DFT results

## amorphous Sb39Ge22Se39
r²SCAN+rVV10 results
remark: a learned potential made the glass; this method failed its lab check; its conductivities tend to be low
600 K thermal conductivity by the Allen-Feldman (AF) method: 0.156 W/mK

## melt-quenched amorphous SiZrOx (Si:Zr = 78:22)
r²SCAN+rVV10 results
remark: a learned potential made the glass; this method failed its lab check; its conductivities tend to be low
100 K thermal conductivity by the Allen-Feldman (AF) method: 0.397 W/mK
150 K thermal conductivity by the Allen-Feldman (AF) method: 0.535 W/mK
200 K thermal conductivity by the Allen-Feldman (AF) method: 0.630 W/mK
250 K thermal conductivity by the Allen-Feldman (AF) method: 0.698 W/mK
400 K thermal conductivity by the Allen-Feldman (AF) method: 0.824 W/mK
500 K thermal conductivity by the Allen-Feldman (AF) method: 0.871 W/mK

## amorphous As30Ge24S26Se20
r²SCAN+rVV10 results
remark: a learned potential made the glass; this method failed its lab check; its conductivities tend to be low
600 K thermal conductivity by the Allen-Feldman (AF) method: 0.165 W/mK

## melt-quenched amorphous Ta0.38Si0.3Zr0.22Y0.1O2.14
r²SCAN+rVV10 results
remark: a learned potential made the glass; this method failed its lab check; its conductivities tend to be low
100 K thermal conductivity by the Allen-Feldman (AF) method: 0.360 W/mK
150 K thermal conductivity by the Allen-Feldman (AF) method: 0.486 W/mK
200 K thermal conductivity by the Allen-Feldman (AF) method: 0.575 W/mK
250 K thermal conductivity by the Allen-Feldman (AF) method: 0.640 W/mK
400 K thermal conductivity by the Allen-Feldman (AF) method: 0.754 W/mK
500 K thermal conductivity by the Allen-Feldman (AF) method: 0.794 W/mK

## melt-quenched amorphous Si0.7N0.13O0.09H0.08 (2.172 g/cm3)
r²SCAN+rVV10 results
remark: a learned potential made the glass; this method failed its lab check; its conductivities tend to be low
100 K thermal conductivity by the Allen-Feldman (AF) method: 0.358 W/mK
150 K thermal conductivity by the Allen-Feldman (AF) method: 0.475 W/mK
200 K thermal conductivity by the Allen-Feldman (AF) method: 0.544 W/mK
250 K thermal conductivity by the Allen-Feldman (AF) method: 0.585 W/mK
400 K thermal conductivity by the Allen-Feldman (AF) method: 0.640 W/mK
500 K thermal conductivity by the Allen-Feldman (AF) method: 0.655 W/mK

## melt-quenched amorphous Te0.39Se0.38Ge0.12Sn0.11
r²SCAN+rVV10 results
remark: a learned potential made the glass; this method failed its lab check; its conductivities tend to be low
600 K thermal conductivity by the Allen-Feldman (AF) method: 0.136 W/mK

## melt-quenched amorphous Bi0.64Ba0.36O1.32
r²SCAN+rVV10 results
remark: a learned potential made the glass; this method failed its lab check; its conductivities tend to be low
600 K thermal conductivity by the Allen-Feldman (AF) method: 0.447 W/mK

## melt-quenched amorphous Sn0.62Ga0.2Hf0.1Si0.08O1.9
r²SCAN+rVV10 results
remark: a learned potential made the glass; this method failed its lab check; its conductivities tend to be low
600 K thermal conductivity by the Allen-Feldman (AF) method: 0.867 W/mK

## melt-quenched amorphous Ta0.95Hf0.05Ox
r²SCAN+rVV10 results
remark: a learned potential made the glass; this method failed its lab check; its conductivities tend to be low
600 K thermal conductivity by the Allen-Feldman (AF) method: 0.799 W/mK

## amorphous Hf44Zr35Y21 oxynitride with 8% N
r²SCAN+rVV10 results
remark: a learned potential made the glass; this method failed its lab check; its conductivities tend to be low
100 K thermal conductivity by the Allen-Feldman (AF) method: 0.432 W/mK
150 K thermal conductivity by the Allen-Feldman (AF) method: 0.604 W/mK
200 K thermal conductivity by the Allen-Feldman (AF) method: 0.730 W/mK
250 K thermal conductivity by the Allen-Feldman (AF) method: 0.819 W/mK
400 K thermal conductivity by the Allen-Feldman (AF) method: 0.959 W/mK
500 K thermal conductivity by the Allen-Feldman (AF) method: 1.00 W/mK

## melt-quenched amorphous Zr0.6Ti0.4Ox
r²SCAN+rVV10 results
remark: a learned potential made the glass; this method failed its lab check; its conductivities tend to be low
100 K thermal conductivity by the Allen-Feldman (AF) method: 0.482 W/mK
150 K thermal conductivity by the Allen-Feldman (AF) method: 0.704 W/mK
200 K thermal conductivity by the Allen-Feldman (AF) method: 0.865 W/mK
250 K thermal conductivity by the Allen-Feldman (AF) method: 0.979 W/mK
400 K thermal conductivity by the Allen-Feldman (AF) method: 1.16 W/mK
500 K thermal conductivity by the Allen-Feldman (AF) method: 1.22 W/mK

## melt-quenched amorphous Sn0.29In0.28Al0.25Ga0.18O1.65
r²SCAN+rVV10 results
remark: a learned potential made the glass; this method failed its lab check; its conductivities tend to be low
600 K thermal conductivity by the Allen-Feldman (AF) method: 0.917 W/mK